{"formula": "TaRuCo", "sg": "P63/mmc", "case": "(10-10) surface, 7.3 Å film", "xc": "PBEsol", "net magnetic moment [μB/atom]": 0.15}